Computed values

compound	symmetry	case	observed	functional	remark	result
Sc3NiCu2	Cmmm	-	-	r2SCAN	metallic, and in good metals electrons carry most of the heat	bulk/shear modulus ratio 2.27; longitudinal wave speed c_L 5.49 km/s; shear-wave speed c_s 2.89 km/s; Debye-averaged speed of sound 3.23 km/s; Θ_D 378 K; minimal lattice thermal conductivity (k_min) 0.97 W/(m·K)
NbWCo	Fddd	-	-	r2SCAN	-	interband part of Im ε(ω) at a photon energy of 0.5 eV 107; interband part of Im ε(ω) at a photon energy of 0.75 eV 66; interband part of Im ε(ω) at a photon energy of 1 eV 54; interband part of Im ε(ω) at a photon energy of 1.25 eV 45; interband part of Im ε(ω) at a photon energy of 1.5 eV 37; interband part of Im ε(ω) at a photon energy of 2 eV 31
BeCd4SSe4	Imm2	-	-	PBEsol	-	lowest q = 0 optical phonon frequency ν_opt (minus sign if imaginary) 31.99 1/cm
Ca5Zn2Ga	I4/mcm	-	-	r2SCAN	-	magnetic moment 0.0 Bohr magnetons per atom
Mg3MnO4	I4/mmm	-	-	r²SCAN+U	-	nearest-neighbour Mg–O distance 2.06 Å; nearest-neighbour Mn–O distance 2.14 Å
Sr2Fe2OS2Cl2	I4/mmm	ε = +2% along [001], all other strain components zero	-	PBEsol+DMFT	-	largest paramagnetic-state d-shell local moment at long times 3.834 μ_B; maximum equal-time d-shell moment 3.857 μ_B
Zr7Bi2	P-62m	-	-	r2SCAN	metallic, and in good metals electrons carry most of the heat	bulk/shear modulus ratio 2.51; longitudinal wave speed c_L 4.21 km/s; shear-wave speed c_s 2.15 km/s; Debye-averaged speed of sound 2.40 km/s; Θ_D 249 K; minimal lattice thermal conductivity (k_min) 0.57 W/(m·K)
K4ZnAs2	R-3m	-	-	HSE06	-	calculated electronic band gap 1.4 eV
Sr7Os4O19	C2/m	-	-	r2SCAN	without LO-TO splitting	highest Γ-point phonon frequency 786 1/cm
NbIrGa	P-62m	-	-	r2SCAN	-	Ga 4p PDOS per atom integrated over occupied states 2.3; Ga 4p-band center vs. E_F (occupied states) -4.00 eV
K2U2HfSe6	C2/m	-	-	r²SCAN+rVV10	-	magnetic moment 0.5 Bohr magnetons per atom
CaCdAl8O14	C2	-0.75% uniaxial strain along [010]	-	PBEsol	-	lowest q = 0 optical phonon frequency ν_opt (minus sign if imaginary) 70.63 1/cm; mean electronic dielectric constant ε_∞ 2.982; long-wavelength index of refraction (isotropic average) 1.727
Ca4GaAl	F-43m	-	-	r2SCAN	-	number of electrons outside the atoms per formula unit 0.32
LaPtAuGa2	P4/nmm	-	-	r2SCAN	-	interband part of Im ε(ω) at a photon energy of 0.5 eV 99; interband part of Im ε(ω) at a photon energy of 0.75 eV 64; interband part of Im ε(ω) at a photon energy of 1 eV 36; interband part of Im ε(ω) at a photon energy of 1.25 eV 24; interband part of Im ε(ω) at a photon energy of 1.5 eV 17; interband part of Im ε(ω) at a photon energy of 2 eV 17
GaAlSSe2	Cc	-	-	PBEsol	-	E_f -0.7 eV atom⁻¹
cubic vacancy-ordered double perovskite rubidium hexaiodostannate	-	-	-	r²SCAN+rVV10	-	bulk elastic modulus 15 GPa
Au2Al2SeS3	Cm	on the lattice of Au2Ga2SeS3	-	r2SCAN	without LO-TO splitting	highest Γ-point phonon frequency 418 1/cm
Rb2LiTlTe2	Ibam	-	-	r²SCAN+rVV10	-	principal EFG component V_zz at the Rb site 1.78 ×10²¹ V/m²; EFG asymmetry (Rb) 0.14; absolute value of eQV_zz/h at the rubidium nucleus 5.74 MHz; highest Rb NQR frequency 2.88 MHz; principal EFG component V_zz at the Li site 0.035 ×10²¹ V/m²; EFG asymmetry (Li) 0.47
Rb2TlNpO6	I4/mmm	-	-	r2SCAN	-	ΔE_hull 40 meV per atom; energy of cohesion 4.55 eV atom⁻¹; crystal density 7.09 g cm⁻³; formation energy with SOC -2.077 eV atom⁻¹
zinc blende aluminum arsenide	F-43m	-	density 3.73 g/cm³ (300 K)	r2SCAN	-	crystal density 3.70 g cm⁻³; signed distance to the hull of all other phases (positive above) -631 meV per atom
LaPd0.75Ni0.25Ge2	Cmcm	random alloy	-	r2SCAN	-	heat of mixing -0.3 meV per atom; solid-solution interaction parameter W -0.005 eV per shared site; crystal density 7.59 g cm⁻³; unit-cell volume increase over the Vegard value 0.1 %
Cu2HfGa	P63/mmc	-	-	r2SCAN	-	CIE 1976 lightness 77; a* 0.00; b* (CIELAB color) 0.00; CIE 1976 a,b chroma 1
C30H24N10O2	P-1	-	-	r²SCAN+rVV10 shifted to the HSE06 gap	-	direct optical absorption onset E_onset at 1 μm⁻¹ 3.23 eV; calculated energy difference ΔE (absorption onset minus band gap) 0.27 eV; direct optical absorption onset E_onset at 10 μm⁻¹ 4.34 eV; α_direct at λ = 589 nm 0.00 per μm; ideal solar cell efficiency for a 0.5 μm thick absorber with direct absorption only 1.9 %
TaSi2 on Si(111), with segregated Zn	-	-	-	r2SCAN	-	interfacial energy σ 1.79 J m⁻²